DFT results

With PET-MAD-S 1.6 (machine-learned potential), we obtain for Be2CaSb2 (P-3m1) a ΔE_f of -0.41 eV atom⁻¹.

With DFT-PBEsol, we obtain for AsLiO3 (R-3c) a ΔE_f of -1.39 eV atom⁻¹.

With r2SCAN+rVV10, we obtain for Bi5Hg2Li5 (P4mm) a ΔE_f of -0.32 eV atom⁻¹.

Calculations on Hg3Pb3Y2 (Pmmm) with DFT-r2SCAN yield a ΔE_f of -0.41 eV atom⁻¹.

With DFT-r2SCAN, we obtain for LiO12Rb3Sb4 (P3) a ΔE_f of -1.75 eV atom⁻¹.

With DFT-r2SCAN, we obtain for CoMnO3 (C2/m) a ΔE_f of -1.69 eV atom⁻¹.

With RPBE, we obtain for w-AlN (remark: doubtful: it includes the strain energy of another functional's geometry) a ΔE_f of -1.26 eV atom⁻¹. As measured, AlN (P63mc) has a formation enthalpy of -318 kJ/mol, or -1.648 eV/atom (hexagonal, 298 K).

With r2SCAN+rVV10, we obtain for CoScSi2 (Cmcm) a ΔE_f of -0.67 eV atom⁻¹.

Calculations on V3SiO6 (P-1) with r2SCAN+U yield a ΔE_f of -2.56 eV atom⁻¹.

With DFT-PBEsol, we obtain for chalcopyrite AlLiTe2 a ΔE_f of -0.66 eV atom⁻¹.

With r2SCAN+rVV10, we obtain for GeHgLi2Se4 (Pmn21) a ΔE_f of -0.75 eV atom⁻¹.

Calculations on AlCaH (P4/nmm) with DFT-r2SCAN yield a ΔE_f of -0.30 eV atom⁻¹.

With PBE+D3(BJ), we obtain for a two-dimensional crystal of Bi3SbTe6 a ΔE_f of -0.11 eV atom⁻¹.

With DFT-r2SCAN, we obtain for Al3IrSi2Th3 (P-62m) a ΔE_f of -0.74 eV atom⁻¹.

With DFT-PBE, we obtain for AlAsCW (P3m1) a ΔE_f of 0.32 eV atom⁻¹.

Calculations on Ba2SnPoO6 (R-3) with r2SCANh yield a ΔE_f of -2.19 eV atom⁻¹.